Computed values

HSE12s gives Pt3PdCoNiSi6 (space group Pm, #6) a conventional cell volume of 157.4 Å³, a number of formula units Z of 1 and a volume per atom of 13.12 Å³.
MACE-MPA-0 (machine-learned potential) predicts that TiMn3O6 (space group R3) has a conventional cell volume (hexagonal axes) of 331.6 Å³ and a number of atoms in the cell of 30.
r2SCAN+U gives KV3O5 (space group P-1, #2) a unit cell volume (18 atoms) of 211.7 Å³.
r2SCAN+rVV10 gives LiMgBr3 (space group R-3, #148) a conventional cell volume (hexagonal axes, Z = 6) of 718.8 Å³.